Formula & Space group & System & Functional & Remark & Result \\
\hline
aluminum vanadium oxide AlV$_3$O$_9$ & C2/c, #15 & - & r²SCAN shifted to the HSE06 gap & - & refractive index at long wavelengths 2.01; electronic permittivity 4.03; refractive index at 589 nm 2.09; birefringence at long wavelengths 0.040; birefringence at 589 nm 0.037; Abbe number 17 \\
Mg3(BO3)2 & Pnnm & Ge on B's site & r²SCAN with HSE06 band edges & - & zero phonon line (hole capture at charge -1) 4.52 eV; relaxation energy (hole capture at charge -1) 1.65 eV; mean phonon energy (hole capture at charge -1) 97 meV; lower bound on the Huang Rhys factor (hole capture at charge -1) 17.0; classical barrier to nonradiative capture (hole capture at charge -1) 1.25 eV; emission peak if radiative (hole capture at charge -1) 2.87 eV \\
Zn-Al compound ZnAl$_4$ & I4/m, #87 & - & r2SCAN meta-GGA & - & volume 15.8 Å³/atom \\
antiperovskite Mn4N & Pm-3m & at 300 K & r2SCAN meta-GGA & - & median free path (heat carriers) 30 nm; median speed (heat carriers) 2.6 km/s; median lifetime (heat carriers) 16 ps \\
ilmenite-type CaSnO$_3$(10$\bar{1}$4) covered by Pd$_4$Se(100) & - & - & r²SCAN+rVV10 & - & shortest distance across 2.09 Å; interface dipole 0.189 eV \\
strontium erbium copper sulfide SrErCuS$_3$ & Cmcm, #63 & - & r²SCAN shifted to the HSE06 gap & 4f levels left out & computed onset above band gap 0.72 eV; onset of direct absorption at 10 per μm 4.08 eV; direct absorption at 589 nm 0.00 per μm; efficiency of an ideal solar cell 0.5 μm thick by direct absorption 4.7 % \\
BaCr electrode on a-ZrO$_2$ & - & - & r2SCAN meta-GGA & a learned potential made the glass & work function of the parted electrode 2.469 eV; unrelaxed work of separation 2.930 J/m² \\
Mg-Pd-Au compound Mg$_2$Pd$_2$Au & Cmc2$_1$, #36 & - & r2SCAN meta-GGA & - & resistivity times mean free path along worst axis 23.3 ×10⁻¹⁶ Ω m² \\
titanium vanadium sulfide TiVS$_4$ & C2/m, #12 & - & r²SCAN+rVV10 & - & magnetic moment 0.17 μB/atom \\
SnS1.744O0.256 & P-3m1 & random alloy & r²SCAN+rVV10 & - & mean nearest neighbour distances (Sn–S) 2.56 Å; mean nearest neighbour distances (Sn–O) 2.15 Å \\
CaTeO4 & P21/c & - & r2SCAN meta-GGA & - & gap slope with pressure 60.1 meV/GPa; computed gap slope with log volume -6.11 eV; computed least direct gap slope with log volume -7.87 eV; hydrostatic bulk modulus 102 GPa \\
mercury protactinium chloride HgPaCl$_4$ & Imma, #74 & - & r²SCAN+rVV10 & - & other spins edge below the valence band top 0.43 eV; other spins edge above the conduction band bottom 0.49 eV \\